{"formula": "tetragonal TiAgAuIn", "sg": "I-4m2", "xc": "DFT (r2SCAN)", "resistivity times mean free path along worst axis [×10⁻¹⁶ Ω m²]": 34.8}
{"formula": "tetragonal MgAgAu2", "sg": "I4/mmm", "xc": "DFT (r2SCAN)", "resistivity times mean free path along worst axis [×10⁻¹⁶ Ω m²]": 9.34}
{"formula": "monoclinic Ca3PaPu2N6", "sg": "C2/m", "xc": "DFT (r2SCAN)", "resistivity times mean free path along worst axis [×10⁻¹⁶ Ω m²]": 153, "spin polarisation of current [%]": 100}
{"formula": "orthorhombic Sr2NiRhSn4", "sg": "Amm2", "xc": "DFT (r2SCAN)", "resistivity times mean free path along worst axis [×10⁻¹⁶ Ω m²]": 24.3}
{"formula": "monoclinic V9Mn2", "sg": "C2/m", "xc": "DFT (r2SCAN)", "resistivity times mean free path along worst axis [×10⁻¹⁶ Ω m²]": 8.88}
{"formula": "monoclinic Ba2Ag6InAl", "sg": "C2/m", "xc": "DFT (r2SCAN)", "resistivity times mean free path along worst axis [×10⁻¹⁶ Ω m²]": 29.7}
{"formula": "orthorhombic Ti3GaAl2", "sg": "Cmmm", "xc": "DFT (r2SCAN)", "resistivity times mean free path along worst axis [×10⁻¹⁶ Ω m²]": 13.3}
{"formula": "tetragonal MgPd3Au12", "sg": "P4/mmm", "xc": "DFT (r2SCAN)", "resistivity times mean free path along worst axis [×10⁻¹⁶ Ω m²]": 12.2}
{"formula": "tetragonal Zr4CoAu", "sg": "P4/mcc", "xc": "DFT (r2SCAN)", "resistivity times mean free path along worst axis [×10⁻¹⁶ Ω m²]": 26.7}
{"formula": "tetragonal ScMnFeC2", "sg": "I-4m2", "xc": "DFT (r2SCAN)", "resistivity times mean free path along worst axis [×10⁻¹⁶ Ω m²]": 15.6, "spin polarisation of current [%]": 25}
{"formula": "CaY3Pt4", "sg": "Pm", "xc": "DFT (r2SCAN)", "resistivity times mean free path along worst axis [×10⁻¹⁶ Ω m²]": 25.3}
{"formula": "TaCrGaC", "sg": "P63mc", "xc": "DFT (r2SCAN)", "resistivity times mean free path along worst axis [×10⁻¹⁶ Ω m²]": 122}
{"formula": "orthorhombic BaAg3Sn", "sg": "Imma", "xc": "DFT (r2SCAN)", "resistivity times mean free path along worst axis [×10⁻¹⁶ Ω m²]": 30.7}
{"formula": "monoclinic Pd5Si3", "sg": "C2/c", "xc": "DFT (r2SCAN)", "resistivity times mean free path along worst axis [×10⁻¹⁶ Ω m²]": 28.0}
{"formula": "monoclinic MgCm2IrO6", "sg": "P2_1/c", "xc": "DFT (r2SCAN)", "resistivity times mean free path along worst axis [×10⁻¹⁶ Ω m²]": 534, "spin polarisation of current [%]": 100}
{"formula": "tetragonal ZrCrB", "sg": "P4/nmm", "xc": "DFT (r2SCAN)", "resistivity times mean free path along worst axis [×10⁻¹⁶ Ω m²]": 27.8}
{"formula": "SrInSn3", "sg": "Pnma", "xc": "DFT (r2SCAN)", "resistivity times mean free path along worst axis [×10⁻¹⁶ Ω m²]": 24.3}
{"formula": "HfZr2Ir2In3", "sg": "Amm2", "xc": "DFT (r2SCAN)", "resistivity times mean free path along worst axis [×10⁻¹⁶ Ω m²]": 52.8}
{"formula": "SrPtGa6", "sg": "P4/mmm", "xc": "DFT (r2SCAN)", "resistivity times mean free path along worst axis [×10⁻¹⁶ Ω m²]": 34.4}
{"formula": "rhombohedral SrPt3", "sg": "R-3m", "xc": "DFT (r2SCAN)", "resistivity times mean free path along worst axis [×10⁻¹⁶ Ω m²]": 36.8}
{"formula": "monoclinic Co3Ir5", "sg": "C2/c", "xc": "DFT (r2SCAN)", "resistivity times mean free path along worst axis [×10⁻¹⁶ Ω m²]": 13.2, "spin polarisation of current [%]": -52}
{"formula": "monoclinic Ba2Mg3Ga2", "sg": "C2/m", "xc": "DFT (r2SCAN)", "resistivity times mean free path along worst axis [×10⁻¹⁶ Ω m²]": 44.7}
{"formula": "orthorhombic Ba2MgAl", "sg": "Cmcm", "xc": "DFT (r2SCAN)", "resistivity times mean free path along worst axis [×10⁻¹⁶ Ω m²]": 79.1, "spin polarisation of current [%]": 24}
{"formula": "FeNiP6", "sg": "C2/m", "xc": "DFT (r2SCAN)", "resistivity times mean free path along worst axis [×10⁻¹⁶ Ω m²]": 508}